| formula | space group | case | functional | remark | result |
|---|---|---|---|---|---|
| CoIn(BO₃)₂ | R3̄ | - | r2SCAN+U | - | electron density of states mass 18 m_e; effective density of conduction states at 300 K 1.9e+21 per cm³; distance to the next conduction band 0.05 eV; hole mass 2.5 m_e; hole density of states mass 9.5 m_e; effective density of valence states at 300 K 7.4e+20 per cm³ |
| tetragonal Pd₄Se (100) on a tetragonal SrTiN₂ (001) substrate | - | - | r2SCAN+rVV10 with HSE06 band edges | this method failed a lab check: a barrier's change between two metals on one substrate | electron barrier 0.89 eV; hole barrier 1.03 eV |
| Ti₃SSe₂Te₃ | P3m1 | - | rMS-RPBEl | doubtful: it includes the strain energy of another functional's geometry | energy of formation -0.93 eV per atom |
| Ca5YbO6 | C2/m | - | r²SCAN | - | interband ε2 (3 eV) 0.56; interband ε2 (5 eV) 1.2 |
| Hf₃Sn | Pm3̄m | - | r²SCAN | - | net moment 0.00 μB per atom |
| Ba₂LaAg₅S₆ | C2/m | Hᵢ, in the growth that favours it most | r2SCAN with HSE06 band edges | - | formation energy with Fermi level in mid gap 1.67 eV |
| InSbS₂ | R3m | - | rVV10 | - | hole mass (harmonic mean over directions) 0.287 m_e |
| IrRhPt₄Al₈ | P2/m | - | HSE03 | - | density of states within about 0.4 eV of the Fermi level 0.126 states/eV per atom |